DFT results

The (0 1 1) surface plane of InCoMn2 (space group Imm2) (terminated by half a layer of Mn, with Mn and Co beneath and, on the other side, terminated by half a layer of Mn, with In beneath) was studied in r2SCAN meta-GGA, where its mean surface energy γ equals 1.48 J m⁻² and its mean surface stress (f_xx + f_yy)/2 (tension positive) equals 1.8 N/m.

Within r2SCAN meta-GGA, Sc4CSb2 (space group I4/mmm) is found to have an average interband ε₂ between 800 and 2500 nm of 21.

Within r2SCAN meta-GGA, Hf2Pd9Sb (space group P4/mmm) is found to have a 11 component of the elastic stiffness tensor in Voigt notation of 265 GPa, a 12 component of the elastic stiffness tensor in Voigt notation of 142 GPa, a 13 component of the elastic stiffness tensor in Voigt notation of 138 GPa, a 33 component of the elastic stiffness tensor in Voigt notation of 254 GPa, a 44 component of the elastic stiffness tensor in Voigt notation of 82.7 GPa and a 66 component of the elastic stiffness tensor in Voigt notation of 97.1 GPa.

Within HSE06 hybrid DFT, H_i–C_O in monoclinic zirconium oxide (remark: C_O–H_i(+7) may not be converged) is found to have a metastable transition level ε(+7/+6) measured from the VBM of 2.93 eV and a metastable transition level ε(+7/+6) measured down from the CBM of 2.28 eV.